Computed values

Tl₃Pb₂NpS₆ (space group C2/m)
functional: r2SCAN+rVV10
electron effective mass along [010]: 2.5 m_e
electron effective mass along a direction 11° from the reciprocal axis c*: 3.7 m_e
electron effective mass at 11° from the a axis: 9.5 m_e

Sr4Sb2O (space group I4mm)
functional: G₀W₀@r2SCAN (with r2SCAN's spin-orbit coupling added)
computed lowest direct G₀W₀ quasiparticle gap including SOC: 2.03 eV
computed E_g,dir − E_g (G0W0+SOC): 0.15 eV